{"formula": "ordered SmMg3.25Cd0.75Ru", "sg": "Cmmm", "xc": "a learned potential, on a structure that the potential relaxed and DFT didn't", "mean atomic volume of the structure optimised with a machine-learned potential and not with DFT [Å³ per atom]": 21.26, "formation energy from a machine-learning potential on its own relaxed structure without DFT relaxation [eV/atom]": -0.139, "ML-potential decomposition energy (negative if stable, structure relaxed by the potential and not by DFT) [meV/atom]": 11}